crystal	space group	method	unit-cell volume [Å³]	number of formula units Z	volume per atom [Å³]
ZnCd5Te6	P31m	GGA-PBEsol	396.4	1	33.03